Pd₅Pt (space group No. 12), (0 1 0) face, 12.4 Å film | optB86b-vdW | DOS within ~0.2 eV of EF 2.234 states/eV per atom
GaInLi₂Se₄ (space group No. 82) | r2SCAN+rVV10 | in-plane (ab) electron effective mass 0.27 m_0 | electron mass parallel to the c-axis 0.29 m_0
Au₄Ag₄Pd (space group No. 139) | r²SCAN | average interband ε₂ between 800 and 2500 nm 36
cubic perovskite FeSrO₃ | r²SCAN | volume 11.2 A^3/atom
Mn2Rh2S5 (space group Cmcm) | r2SCAN+rVV10 | volume 16.5 A^3/atom
ScBiTl₂S₄ (space group No. 10) | r2SCAN+rVV10 | Tl 6s orbital occupancy per atom 1.9 | band center ε_6s − E_VBM of occupied Tl states -4.74 eV | Tl 6p orbital occupancy per atom 1.0 | Bi 6s orbital occupancy per atom 2.0 | band center ε_6s − E_VBM of occupied Bi states -10.19 eV | Bi 6p orbital occupancy per atom 2.1
GeAs₂Te₄ (space group No. 166), holes in the valence band | r2SCAN with spin–orbit coupling (remark: The undoped crystal's own electrons and holes change the coefficient by 10 μV/K or more up to 10¹⁸ per cm³ at 300 K, up to 10¹⁹ at 600 K and up to 10²⁰ at 900 K, and the second set's often at heavier doping and lower temperature too. Those values, of which some even have their sign reversed, hang on the gap, and on giving electrons and holes the same relaxation time. r2SCAN usually makes a gap too narrow. HSE06 gives these bands a gap of 0.31 eV) | thermoelectric power at 300 K and a carrier density of 1e+19 cm⁻³ 213 μV K⁻¹ | thermoelectric power at 300 K and a carrier density of 1e+20 cm⁻³ 108 μV K⁻¹ | thermoelectric power at 300 K and a carrier density of 1e+21 cm⁻³ 41 μV K⁻¹
BeCdTe₂ (space group No. 122), beryllium self-interstitial | r2SCAN+rVV10 with HSE06 band edges (remark: further charges may be stable) | number of unpaired spins in charge state +2 0.00 | number of unpaired spins in charge state 0 0.00 | number of unpaired spins in charge state -1 1 | number of unpaired spins in charge state -2 0.00